Simulation summary

When Cr2BrCl3 (space group No. 6) is calculated with r2SCAN+U+rVV10, the net magnetic moment is 0.00 μB per formula unit.
When Ni4Zn (space group R-3m) is calculated with r²SCAN, the total magnetic moment is 0.00 μB/formula unit.
When Mg2SiO4 (space group No. 91) is calculated with r²SCAN, the total spin moment is 0.00 μB/formula unit.
We ran GGA-PBE on ReOs (space group No. 51) and found that its net magnetic moment per formula unit is 0.00 μB.
When KNiSi2O6 (space group No. 15) is calculated with r²SCAN (remark: another spin order may be lower), the total magnetic moment is 1.59 μB per formula unit.
When Sc3GeSe2 (space group No. 12) is calculated with r²SCAN, the net magnetic moment per formula unit is 0.00 μB.
When SiSF8 (space group No. 146) is calculated with r2SCAN+rVV10, the total magnetic moment is 0.00 μB per formula unit.
We ran r²SCAN on Rb2PtNpO6 (space group No. 139) and found that its magnetic moment is 1.0 μB per formula unit.
We ran r²SCAN on Sc5Co4Ga (space group No. 123) (remark: doubtful; other calculations of this phase find no net moment) and found that its magnetic moment per formula unit is 1.51 μB.
We ran r²SCAN on KCaAs (space group No. 129) and found that its magnetic moment is 0.00 μB/formula unit.
We ran HSE06+D3 on BaCu2Te2 (space group No. 62) and found that its net moment per formula unit is 0.00 μB.
When FeCu3F7 (space group No. 65) is calculated with AM05 (remark: doubtful: the cells may be in different spin or electronic states, so their differences needn't come from the stated change; another spin order may be lower), the total magnetic moment is 5.00 μB per formula unit.
We ran r2SCANh on Ca2CuBe2P3 (space group No. 194) and found that its magnetic moment is 0.00 μB/formula unit.
We ran r2SCAN+U+rVV10 on LaFeSnO5 (space group C2/c) and found that its magnetic moment is 0.00 μB/formula unit.
When CaNi (space group No. 166) is calculated with r2SCAN+rVV10 (remark: the magnetic order is undecided), the net magnetic moment is 0.11 μB per formula unit.
We ran r²SCAN on V2Rh3Ge (space group No. 65) and found that its magnetic moment is 0.76 μB per formula unit.
We ran r2SCAN+rVV10 on SiAs4Se8 (space group No. 1) and found that its total spin moment is 0.00 μB per formula unit.
We ran r²SCAN on Bi2O2(CN2) (space group Fmmm) and found that its magnetic moment per formula unit is 0.00 μB.
When AcCuTeO6 (space group No. 149) is calculated with HSE (remark: other calculations of this phase find no net moment), the total spin moment is 2.00 μB/formula unit.
We ran HSEsol on TlAlSi2Te6 (space group No. 1) and found that its net moment per formula unit is 0.00 μB.
When Mn3Sn2Se2 (space group No. 166) is calculated with SCAN (remark: doubtful: it relaxed to a cell whose proportions differ from the given one's by over 8%), the total spin moment is 10.33 μB per formula unit.
When Fe2Pt3Ni (space group No. 123) is calculated with GGA-PBEsol, the total magnetic moment is 7.13 μB per formula unit.
When GdCr2Ge2 (space group No. 139) is calculated with HSE, the total spin moment is 7.09 μB per formula unit.
When YTi2Ge2 (space group I4/mmm) is calculated with r²SCAN, the total magnetic moment is 0.00 μB/formula unit.
We ran mBEEF on Mn2CrTe6 (space group No. 12) (remark: another spin order may be lower) and found that its total spin moment is 8.63 μB/formula unit.
We ran r2SCAN+rVV10 on SrPt4P6 (space group C2/c) and found that its total spin moment is 0.00 μB/formula unit.
We ran HSE06+D3 on LaCuSiTe4 (space group No. 125) and found that its total spin moment is 0.00 μB per formula unit.
We ran GGA-PBEsol on L10 FePd (space group No. 123) and found that its magnetic moment per formula unit is 3.22 μB.
When BiMg3O5 (space group P1) is calculated with r2SCAN+rVV10, the magnetic moment is 0.00 μB per formula unit.
When Ca3Cr2Si3O12 (space group No. 230) is calculated with PBE+D3 (remark: in its own antiferromagnetic order), the total magnetic moment is 0.00 μB/formula unit.
When MnHg3Se4 (space group No. 215) is calculated with HSEsol (remark: other calculations of this phase find no net moment), the net magnetic moment is 5.00 μB per formula unit.
When GdRh2Pb (space group No. 225) is calculated with r²SCAN, the magnetic moment per formula unit is 7.87 μB.